- plutonium hexaboride (Pm-3m, no. 221): r2SCAN mean linear thermal expansion at 300 K 5.1 ppm/K, mean linear thermal expansion from 300 to 1000 K 7.1 ppm/K, fully quasi harmonic thermal expansion at 300 K 5.2 ppm/K, electrons part of thermal expansion 0.1 ppm/K, mean Gruneisen parameter at 300 K 1.11, thermal pressure at 300 K 2.5 MPa/K
- 8H-silicon carbide: r2SCAN mean linear thermal expansion at 300 K 2.4 ppm/K, mean linear thermal expansion from 300 to 1000 K 4.2 ppm/K, fully quasi harmonic thermal expansion at 300 K 2.4 ppm/K, mean Gruneisen parameter at 300 K 0.75, thermal pressure at 300 K 1.6 MPa/K, zero point swelling 0.80 % of volume; vs expt.: SiC (phase not stated): linear thermal expansion coefficient 4.7 10⁻⁶/K (average), Grüneisen parameter 0.76 (high-temperature value, thermal expansion)